According to DFT-HSE06, CaCu2O3 [Pmmn] has a formation enthalpy of -1.28 eV per atom.

At the DFT-r2SCAN level, the (001) surface of open-framework elemental silicon (Si24) (terminated by Si over Si and Si) shows a vacuum work function of 4.68 eV. As measured, Si (Fd-3m) has a work function of 4.85 eV (single crystal, (001) face, 2x1 reconstructed clean surface).

According to r2SCAN+rVV10, the (110) surface of BeSiAs2 [Pna21] has a surface energy of 1.04 J m-2.

At the DFT-r2SCAN level, FeSbTe (001) [P2$_{1}$/c] shows a surface energy of 0.52 J m-2.

At the r2SCAN+rVV10 level, SnBa$_{2}$Te$_{3}$ [C2/c] shows a Pugh's ductility index (B/G) of 2.05, a longitudinal sound velocity v$_{L}$ of 3.12 km s⁻¹, a shear wave velocity of 1.70 km s⁻¹, a v$_{m}$ of 1.89 km s⁻¹, a θ$_{D}$ of 164 K and a minimal lattice thermal conductivity (k$_{min}$) of 0.31 W m-1 K-1.

According to MACE-MPA-0 (machine-learned potential), SnY$_{5}$S$_{4}$ [I4/m] (remark: without LO-TO splitting) has a highest phonon wavenumber at q = 0 (without LO–TO splitting) of 256 1/cm.

At the PET-MAD-S 1.6+D3(BJ) (machine-learned potential) level, SnGe$_{3}$S$_{8}$ [C2/m] shows a softest optical mode frequency at q = 0 (negative if unstable) of 30.39 1/cm.

According to DFT-r2SCAN, Nb3RuIr2 [Cmmm] has a mean imaginary part of the interband dielectric function from 800 to 2500 nm of 20.

At the r2SCAN+rVV10 shifted to the HSE06 gap level, KAuI$_{2}$ (potassium diiodoaurate(I)) [R$\bar{3}$m] shows a long-wavelength refractive index of 1.74, an electronic dielectric constant of 3.02, an index of refraction n for 589 nm light of 1.78, a long-wavelength refractive-index anisotropy of 0.307, a 589 nm birefringence of 0.346 and a V$_{d}$ of 23.

At the DFT-PBEsol level, Ba$_{2}$H$_{3}$I [P$\bar{3}$m1] shows a softest optical mode frequency at q = 0 (negative if unstable) of 68.40 1/cm, an average high-frequency dielectric constant of 4.868, a n$_{avg}$ (long-wavelength limit, mean over directions) of 2.206 and a birefringence (n$_{e}$ − n$_{o}$) of -0.072.

At the r2SCAN + spin-orbit coupling level, electrons in YGeF7 [P21] shows a S (300 K, doping 1e+18 cm⁻³) of -466 μV K⁻¹, a S (300 K, doping 1e+19 cm⁻³) of -271 μV K⁻¹, a S (300 K, doping 1e+20 cm⁻³) of -105 μV K⁻¹ and a S (300 K, doping 1e+21 cm⁻³) of -22 μV K⁻¹.

At the DFT-r2SCAN level, Cu2CdSn3S8 [R-3m] shows a n(Sn 5p) per atom summed over filled states of 2.0, a n(S 3p) per atom summed over filled states of 4.7 and an occupied S 3p band center relative to the valence band maximum of -2.93 eV.